AgTiNbO5 (space group C2/m)
functional: PET-MAD, harmonic, at constant volume, on a structure that the potential relaxed and DFT didn't
harmonic heat capacity at 298 K by a learned potential: 155.2 J/(mol K)

CaSc(BO3)2 (space group R-3)
functional: DFT (r2SCAN)
energy above hull: 113 meV/atom
cohesive energy: 6.46 eV/atom
states at Fermi level: 0.45 per eV per atom
unenhanced Sommerfeld coefficient: 10.6 mJ/(mol K²)
density: 2.98 g/cm³

Mo2Co5Rh (space group Amm2)
functional: DFT (r2SCAN)
energy above hull: 105 meV/atom
cohesive energy: 4.98 eV/atom
states at Fermi level: 0.58 per eV per atom
unenhanced Sommerfeld coefficient: 10.88 mJ/(mol K²)
density: 10.16 g/cm³

Ti8CN4 (space group P-4m2)
functional: DFT (r2SCAN)
energy above hull: 55 meV/atom
cohesive energy: 6.38 eV/atom
states at Fermi level: 0.56 per eV per atom
unenhanced Sommerfeld coefficient: 17.3 mJ/(mol K²)
density: 4.93 g/cm³